First-principles data

MoVRbCl$_{6}$ (space group P3m1) was studied in r²SCAN+rVV10, where its mass density equals 2.96 g/cm3, its signed distance to the hull of all other phases (positive above) equals 22 meV/atom and its cohesive energy equals 3.86 eV atom⁻¹. Within r²SCAN+rVV10, CdSb$_{2}$O$_{6}$ (space group P$\bar{3}$1m) is found to have a mass density of 6.57 g/cm3 and a cohesive energy of 4.27 eV atom⁻¹. Within r2SCAN, Zn$_{3}$Cu$_{2}$Li$_{6}$O$_{8}$ (space group Pmm2) is found to have a mass density of 4.34 g/cm3, a signed distance to the hull of all other phases (positive above) of 56 meV/atom and a cohesive energy of 3.93 eV atom⁻¹. Cu$_{2}$Ti$_{3}$As$_{4}$ (space group R$\bar{3}$m) was studied in r2SCAN, where its mass density equals 6.36 g/cm3, its cohesive energy equals 4.34 eV atom⁻¹ and its DOS at the Fermi level equals 0.455 per eV per atom. RhMg$_{2}$Li (space group Fm$\bar{3}$m) was studied in r2SCAN, where its mass density equals 4.13 g/cm3, its signed distance to the hull of all other phases (positive above) equals -37 meV/atom, its cohesive energy equals 2.97 eV atom⁻¹ and its DOS at the Fermi level equals 0.33 per eV per atom. Within r²SCAN+U, PdMnTl$_{2}$F$_{6}$ (space group I4/mmm) is found to have a mass density of 6.98 g/cm3 and a signed distance to the hull of all other phases (positive above) of 63 meV/atom. indium arsenide was studied in PBE, where its mass density equals 5.32 g/cm3, its signed distance to the hull of all other phases (positive above) equals -203 meV/atom, its cohesive energy equals 2.88 eV atom⁻¹ and its DOS at the Fermi level equals 0.00 per eV per atom. Experimentally, InAs (F-43m) has a density of 5.66 g/cm³ (given as specific gravity) and a cohesive energy of 2.82 eV per atom (enthalpy of atomisation). Within r2SCAN, InPd$_{2}$Ti$_{2}$ (space group P4$_{2}$/mnm) is found to have a mass density of 8.30 g/cm3, a signed distance to the hull of all other phases (positive above) of -8 meV/atom, a cohesive energy of 4.54 eV atom⁻¹ and a DOS at the Fermi level of 0.67 per eV per atom. Within r2SCAN, TbNaSiO$_{4}$ (space group Pnma) is found to have a mass density of 4.91 g/cm3 and a signed distance to the hull of all other phases (positive above) of -29 meV/atom. Within r²SCAN+rVV10, ScGe$_{2}$Cl$_{6}$F (space group P$\bar{6}$m2) is found to have a mass density of 2.77 g/cm3, a signed distance to the hull of all other phases (positive above) of 266 meV/atom and a cohesive energy of 3.66 eV atom⁻¹. VSrCsO$_{4}$ (space group P2$_{1}$/m) was studied in PBE, where its mass density equals 3.67 g/cm3, its signed distance to the hull of all other phases (positive above) equals -21 meV/atom and its cohesive energy equals 5.50 eV atom⁻¹. Within r²SCAN+rVV10, 2H-SnS2 (space group P-3m1) is found to have a mass density of 4.39 g/cm3, a signed distance to the hull of all other phases (positive above) of -86 meV/atom and a cohesive energy of 3.73 eV atom⁻¹. Experiment gives it a density of 4.5 g/cm³ (288 to 298 K) and a cohesive energy of 3.49 eV per atom (heats of formation). NbPtAu (space group P4/nmm) was studied in r2SCAN, where its mass density equals 16.14 g/cm3, its signed distance to the hull of all other phases (positive above) equals 31 meV/atom, its cohesive energy equals 5.62 eV atom⁻¹ and its DOS at the Fermi level equals 0.46 per eV per atom. Within r2SCAN, pyrite iridium ditelluride is found to have a mass density of 10.81 g/cm3, a signed distance to the hull of all other phases (positive above) of 98 meV/atom, a cohesive energy of 4.14 eV atom⁻¹ and a DOS at the Fermi level of 0.78 per eV per atom. As measured, IrTe2 (P-3m1) has a density of 10.3 g/cm³ (X-ray density). Within r²SCAN+rVV10, ordered In$_{0.5}$Al$_{0.5}$P (space group P$\bar{4}$m2) is found to have a mass density of 3.71 g/cm3, a signed distance to the hull of all other phases (positive above) of 14 meV/atom and a cohesive energy of 3.90 eV atom⁻¹. beta-lead fluoride was studied in PBE, where its mass density equals 7.54 g/cm3, its signed distance to the hull of all other phases (positive above) equals -229 meV/atom and its cohesive energy equals 4.12 eV atom⁻¹. When it is measured, the density is 7.76 g/cm³ (fluorite, single crystal, 298 K, X-ray density). When PbF2 (phase not stated) is measured, the cohesive energy is 244.2 kcal/mol.